Simulation summary

We ran r²SCAN+SOC on Ti5IrGa2 [I4/mmm, No. 139] and found that its unit cell volume (Z = 2) is 247.5 Å³.